Simulation summary

compound & space group & functional & remark & result & lab value \\
\hline
CaMgTe2 & R-3m & the RPA on formation and cohesion (on r2SCAN's orbitals) & - & E_f (RPA) -1.45 eV atom⁻¹; RPA cohesive energy 3.29 eV atom⁻¹ & - \\
wurtzite beryllium sulphide & - & the RPA on formation and cohesion (on r2SCAN's orbitals) & - & E_f (RPA) -1.32 eV atom⁻¹; RPA cohesive energy 4.29 eV atom⁻¹ & BeS (F-43m): formation enthalpy = -55.8 kcal/mol (298 K), cohesive energy = 200 kcal/mol (four-coordinate structure) \\
cubic In3O4 & Fd-3m, no. 227 & the RPA on formation and cohesion (on r2SCAN's orbitals) & from fcc In & E_f (RPA) -1.64 eV atom⁻¹ & - \\